DFT results

[r2SCAN] wolframite-type GaTaO4: mean coefficient of linear thermal expansion at 100 K = 1.6 ppm/°C, mean coefficient of linear thermal expansion at 200 K = 3.7 ppm/°C, mean coefficient of linear thermal expansion at 300 K = 5.0 ppm/°C, mean coefficient of linear thermal expansion at 400 K = 5.8 ppm/°C, mean coefficient of linear thermal expansion at 500 K = 6.2 ppm/°C, mean coefficient of linear thermal expansion at 700 K = 6.6 ppm/°C
[r2SCAN] MoRu7 [P-6m2]: mean coefficient of linear thermal expansion at 100 K = 3.6 ppm/°C, mean coefficient of linear thermal expansion at 200 K = 5.7 ppm/°C, mean coefficient of linear thermal expansion at 300 K = 6.2 ppm/°C, mean coefficient of linear thermal expansion at 400 K = 6.5 ppm/°C, mean coefficient of linear thermal expansion at 500 K = 6.6 ppm/°C, mean coefficient of linear thermal expansion at 700 K = 6.7 ppm/°C
[r2SCAN] Ca5Ga2N4 [Cmce]: mean coefficient of linear thermal expansion at 100 K = 4.9 ppm/°C, mean coefficient of linear thermal expansion at 200 K = 9.1 ppm/°C, mean coefficient of linear thermal expansion at 300 K = 10.8 ppm/°C, mean coefficient of linear thermal expansion at 400 K = 11.5 ppm/°C, mean coefficient of linear thermal expansion at 500 K = 11.9 ppm/°C, mean coefficient of linear thermal expansion at 700 K = 12.3 ppm/°C
[r2SCAN] Cu2Nb8O21 [C2/m]: mean coefficient of linear thermal expansion at 1000 K = 6.7 ppm/°C, mean coefficient of linear thermal expansion at 1300 K = 6.8 ppm/°C
[r2SCAN] PtIn6Ge2O9 [Fm-3m]: mean coefficient of linear thermal expansion at 100 K = 5.4 ppm/°C, mean coefficient of linear thermal expansion at 200 K = 8.3 ppm/°C, mean coefficient of linear thermal expansion at 300 K = 9.5 ppm/°C, mean coefficient of linear thermal expansion at 400 K = 10.1 ppm/°C, mean coefficient of linear thermal expansion at 500 K = 10.4 ppm/°C, mean coefficient of linear thermal expansion at 700 K = 10.7 ppm/°C
[r2SCAN+U] BaNi4O8 [R-3m]: mean coefficient of linear thermal expansion at 100 K = 2.2 ppm/°C, mean coefficient of linear thermal expansion at 200 K = 4.5 ppm/°C, mean coefficient of linear thermal expansion at 300 K = 6.0 ppm/°C, mean coefficient of linear thermal expansion at 400 K = 6.8 ppm/°C, mean coefficient of linear thermal expansion at 500 K = 7.2 ppm/°C, mean coefficient of linear thermal expansion at 700 K = 7.6 ppm/°C
[r2SCAN] ordered Hf0.125Ti0.875N [Fm-3m]: mean coefficient of linear thermal expansion at 1000 K = 10.0 ppm/°C, mean coefficient of linear thermal expansion at 1300 K = 10.2 ppm/°C
[r2SCAN] marcasite-type RuAs2: mean coefficient of linear thermal expansion at 1000 K = 7.2 ppm/°C, mean coefficient of linear thermal expansion at 1300 K = 7.2 ppm/°C
[r2SCAN] SrCuAs [P63/mmc]: mean coefficient of linear thermal expansion at 100 K = 10.9 ppm/°C, mean coefficient of linear thermal expansion at 200 K = 13.9 ppm/°C, mean coefficient of linear thermal expansion at 300 K = 14.6 ppm/°C, mean coefficient of linear thermal expansion at 400 K = 14.8 ppm/°C, mean coefficient of linear thermal expansion at 500 K = 14.9 ppm/°C, mean coefficient of linear thermal expansion at 700 K = 15.1 ppm/°C
[r2SCAN] X1-La2SiO5: mean coefficient of linear thermal expansion at 100 K = 2.5 ppm/°C, mean coefficient of linear thermal expansion at 200 K = 4.8 ppm/°C, mean coefficient of linear thermal expansion at 300 K = 5.8 ppm/°C, mean coefficient of linear thermal expansion at 400 K = 6.3 ppm/°C, mean coefficient of linear thermal expansion at 500 K = 6.6 ppm/°C, mean coefficient of linear thermal expansion at 700 K = 6.9 ppm/°C
[r2SCAN] MoRu3 [P63/mmc]: mean coefficient of linear thermal expansion at 100 K = 4.2 ppm/°C, mean coefficient of linear thermal expansion at 200 K = 6.3 ppm/°C, mean coefficient of linear thermal expansion at 300 K = 6.9 ppm/°C, mean coefficient of linear thermal expansion at 400 K = 7.1 ppm/°C, mean coefficient of linear thermal expansion at 500 K = 7.2 ppm/°C, mean coefficient of linear thermal expansion at 700 K = 7.4 ppm/°C
[r2SCAN+rVV10] ordered ZnTe0.75Se0.25 [P-43m]: mean coefficient of linear thermal expansion at 1000 K = 8.8 ppm/°C, mean coefficient of linear thermal expansion at 1300 K = 8.8 ppm/°C
[r2SCAN] Si3C [P-4m2]: mean coefficient of linear thermal expansion at 100 K = 0.0 ppm/°C, mean coefficient of linear thermal expansion at 200 K = 1.6 ppm/°C, mean coefficient of linear thermal expansion at 300 K = 3.0 ppm/°C, mean coefficient of linear thermal expansion at 400 K = 3.8 ppm/°C, mean coefficient of linear thermal expansion at 500 K = 4.2 ppm/°C, mean coefficient of linear thermal expansion at 700 K = 4.7 ppm/°C
[r2SCAN+rVV10] BiSiSe3 [R-3]: mean coefficient of linear thermal expansion at 100 K = 10.2 ppm/°C, mean coefficient of linear thermal expansion at 200 K = 11.7 ppm/°C, mean coefficient of linear thermal expansion at 300 K = 12.2 ppm/°C, mean coefficient of linear thermal expansion at 400 K = 12.3 ppm/°C, mean coefficient of linear thermal expansion at 500 K = 12.4 ppm/°C, mean coefficient of linear thermal expansion at 700 K = 12.5 ppm/°C
[r2SCAN] delta-Ni2Al3 [P-3m1]: mean coefficient of linear thermal expansion at 100 K = 4.2 ppm/°C, mean coefficient of linear thermal expansion at 200 K = 8.3 ppm/°C, mean coefficient of linear thermal expansion at 300 K = 9.8 ppm/°C, mean coefficient of linear thermal expansion at 400 K = 10.4 ppm/°C, mean coefficient of linear thermal expansion at 500 K = 10.7 ppm/°C, mean coefficient of linear thermal expansion at 700 K = 11.0 ppm/°C
[r2SCAN] Y6Pt13Al4 [Im-3m]: mean coefficient of linear thermal expansion at 1000 K = 9.1 ppm/°C, mean coefficient of linear thermal expansion at 1300 K = 9.1 ppm/°C
[r2SCAN] CuFeCr4S8 [F-43m]: mean coefficient of linear thermal expansion at 100 K = 3.3 ppm/°C, mean coefficient of linear thermal expansion at 200 K = 6.9 ppm/°C, mean coefficient of linear thermal expansion at 300 K = 8.1 ppm/°C, mean coefficient of linear thermal expansion at 400 K = 8.7 ppm/°C, mean coefficient of linear thermal expansion at 500 K = 8.9 ppm/°C, mean coefficient of linear thermal expansion at 700 K = 9.2 ppm/°C
[r2SCAN] TiS [P-6m2]: mean coefficient of linear thermal expansion at 100 K = 3.0 ppm/°C, mean coefficient of linear thermal expansion at 200 K = 7.0 ppm/°C, mean coefficient of linear thermal expansion at 300 K = 8.5 ppm/°C, mean coefficient of linear thermal expansion at 400 K = 9.2 ppm/°C, mean coefficient of linear thermal expansion at 500 K = 9.5 ppm/°C, mean coefficient of linear thermal expansion at 700 K = 9.8 ppm/°C
[r2SCAN] L12 Ni3Ge: mean coefficient of linear thermal expansion at 1000 K = 13.4 ppm/°C, mean coefficient of linear thermal expansion at 1300 K = 13.5 ppm/°C